Computed values

[Meep, on r²SCAN+U with the gap of HSE06] rhombohedral iron(III) fluoride (space group R-3c): wire-grid extinction ratio at 248 nm = 0.1 dB, wire-grid transmittance at 248 nm = 99 %
[an index that was given by hand] Ti4V2O13 (space group C2/c), gap: HSE06, wavelength: 248, period: 100, width: 30, height: 150 (remark: with an index that was given by hand): wire-grid extinction ratio at 248 nm = 52.9 dB, wire-grid transmittance at 248 nm = 41 %, film's refractive index n at 248 nm = 2.75, film's extinction coefficient k at 248 nm = 1.67